Calculated properties

When tetragonal rubidium manganese fluoride RbMnF5 (P4/mmm) is calculated with r2SCAN+U, the unit cell volume is 117.2 Å³, the number of formula units Z is 1 and the volume per atom is 16.74 Å³.
When monoclinic Ba-Au-Al compound BaAu11Al (C2/m) is calculated with r²SCAN, the unit cell volume is 507.0 Å³ and the number of atoms in the cell is 26.
We ran GGA-PBEsol on monoclinic cobalt platinum iridium silicide CoPtIr2Si4 (Pm) and found that its unit cell volume is 109.0 Å³ and its number of atoms in the cell is 8.
When tetragonal Sr5SSe4 (I4/mmm) is calculated with r2SCAN+SOC, the unit cell volume is 604.4 Å³ and the number of formula units Z is 2.